r²SCAN+D3(BJ) gives silicon(IV) sulfide (SiS2) (C2/c) a conventional cell volume of 289.7 Å³ and a number of formula units Z of 4.
r²SCAN+rVV10 gives LaMn2SnBi5 (P21/m) a conventional cell volume (Z = 4) of 1041 Å³.
DFT-PBE gives La2S3 (P-3m1) a conventional cell volume (Z = 1) of 134.7 Å³.
rev-vdW-DF2 predicts that AsN2F5 (Immm) (remark: doubtful: two programs disagree under rev-vdW-DF2) has a conventional cell volume (Z = 2) of 250.9 Å³.